HfZrSe<sub>2</sub>S<sub>4</sub> in Pm
functional: r²SCAN+D4
m<sub>e</sub>*: 0.29 m_0

Na<sub>2</sub>LiAg<sub>3</sub>Bi<sub>2</sub> in P6/mmm
functional: HSE06 with spin-orbit coupling
HSE06 band gap including spin–orbit coupling: 0.70 eV
topological gap (HSE06): 0.70 eV

TaSSe in P-6m2
functional: WC
calculated band gap: 0.00 eV
measured: TaSSe (1T, P-3m1): band gap = 0 eV (a metal, no gap)

InGa<sub>2</sub>PBi<sub>2</sub> in I-4m2
functional: PET-OMat-S (machine-learned potential)
cell volume per atom: 30.9 Å³ per atom

Ba2CaAl3Si3 in P63/mcm
functional: DFT (r2SCAN)
density ρ: 3.38 g/cm^3
cohesion energy: 3.87 eV/atom
total density of states (TDOS) at E<sub>F</sub>: 0.48 per eV per atom

dichromium pentoxide in C2/c
functional: DFT (r2SCAN)
site magnetic moment (max.): 1.04 Bohr magnetons
saturation magnetization: 0.35 T
modulus of the electron spin polarization P(E<sub>F</sub>): 100 %
energetic preference for ferromagnetism over the lowest-lying alternative ordering: 32.5 meV per magnetic atom

CdHgSeTe in P3m1
functional: Stillinger-Weber (force field)
Hill-averaged shear modulus G<sub>H</sub>: 19.50 GPa
VRH Young's modulus: 51.34 GPa
C11: 74.45 GPa
C12: 35.43 GPa
C13: 30.77 GPa
C33: 77.16 GPa

Na<sub>3</sub>Li<sub>5</sub>F<sub>8</sub> in F222
functional: DFT (r2SCAN)
cell volume per atom: 9.6 Å³ per atom